MgS₃Zn₂ (P3m1) | PET-OMat-S (machine-learned potential) | conventional cell volume (6 atoms): 126.9 Å³
Ra2Sc2O5 (Pbam) | r2SCAN | conventional cell volume: 295.9 Å³ | number of atoms in the cell: 18 | volume per atom: 16.44 Å³
ErP (Fm3̄m) | CHGNet 0.3.0 (machine-learned potential) (remark: not the ground state) | conventional cell volume: 176.7 Å³ | number of formula units Z: 4
GeTh (P6₃/mmc) | r2SCAN | conventional cell volume (Z = 4): 231.9 Å³
Li₁₃Mg₂Si₃ (P6/mmm) | PBE | conventional cell volume: 284.2 Å³ | number of formula units Z: 1
MgNOTa (P6₃mc) | r2SCAN | conventional cell volume (8 atoms): 80.72 Å³
ordered Mo₀.₇₅W₀.₂₅Se₂ (Pm) | rev-vdW-DF2 | conventional cell volume (12 atoms): 246.7 Å³
O₅Ta₂ (C2/m) | PET-OMAD-S (machine-learned potential) | conventional cell volume: 253.9 Å³ | number of atoms in the cell: 14
AcAgO₂ (R3̄m) | r2SCAN | conventional cell volume (hexagonal axes, Z = 3): 254.6 Å³
Al₅NbNi₂ (I4/mmm) | PBEsol | conventional cell volume (Z = 2): 219.8 Å³ | volume per atom: 13.74 Å³
matlockite-type BaClF (P4/nmm) | PBEsol, at 300 K with vibrations, on the crystal relaxed again in that | conventional cell volume: 138.2 Å³ | number of atoms in the cell: 6
GaRbS₂ (Ama2) | HSE06 | conventional cell volume (Z = 4): 527.4 Å³
ErCo9Ge2 (I41/amd) | PBE | conventional cell volume: 605.8 Å³ | number of atoms in the cell: 48 | volume per atom: 12.62 Å³
ordered AlSe₀.₅S₀.₅ (P2/m) | r2SCAN | conventional cell volume (8 atoms): 199.4 Å³ | volume per atom: 24.93 Å³
CuInPt₂ (I4/mmm) | r2SCAN | conventional cell volume: 123.3 Å³ | number of formula units Z: 2 | volume per atom: 15.41 Å³
AlInN₄Sc₂ (Cm) | PBEsol | conventional cell volume: 174.9 Å³ | number of formula units Z: 2
MnS (Cmc21) | LDA | conventional cell volume (Z = 4): 145.2 Å³
BaCu₂O₃ (I4₁/amd) | HSE06 | conventional cell volume (Z = 4): 346.3 Å³
Cs3RbLi2BiAs (P3m1) | PBEsol | conventional cell volume (8 atoms): 324.3 Å³
C₂CaO₆Sr (C2/c) | r2SCAN | conventional cell volume: 500.4 Å³ | number of formula units Z: 4
TiOS (P213) | PET-OMAD-S (machine-learned potential) | conventional cell volume: 154.6 Å³ | number of formula units Z: 4 | volume per atom: 12.89 Å³
In2NP (P3m1) | PBEsol | conventional cell volume: 80.54 Å³ | number of formula units Z: 1
GaIn₂La₃ (P3̄m1) | HSE06 | conventional cell volume (Z = 1): 177.6 Å³
MoTaW₄ (P3̄m1) | MACE-MPA-0 (machine-learned potential) | conventional cell volume: 98.05 Å³ | number of atoms in the cell: 6 | volume per atom: 16.34 Å³